DFT results

PdNbHf (100) surface (P4/nmm), 8.5 Å thick | LDA (remark: doubtful: it includes the strain energy of another functional's geometry) | specific surface energy 2.45 J/m^2
WY6O12 (0001) surface (R-3), terminated by 3 O over 3 O and 3 Y | r2SCAN | specific surface energy 0.89 J/m^2
Mo2N (Pmmn), (011) surface, ending in N (out of MoN) over Mo (out of MoN) and Mo | r2SCAN | specific surface energy 2.87 J/m^2
PdAs2F12 (01-2) surface (P-1), terminated by 2 F over 4 F | r2SCAN+rVV10 | specific surface energy 0.26 J/m^2
Au7InGe2 (100) surface (I4/mmm), 6.5 Å thick | PBEsol (remark: doubtful: the cell's symmetry or starting geometry may have kept it from a lower structure) | specific surface energy 0.80 J/m^2
In4S (I4/m), (110) surface | r2SCAN+rVV10 (remark: perhaps lowered by a distortion) | specific surface energy 0.37 J/m^2
BiRbCs2Te3 (211) surface (P2_13) | r2SCAN+rVV10 (remark: perhaps lowered by a distortion) | specific surface energy 0.28 J/m^2
Cd4Te3Se (210) surface (Pmn2_1) | r2SCAN | specific surface energy 0.25 J/m^2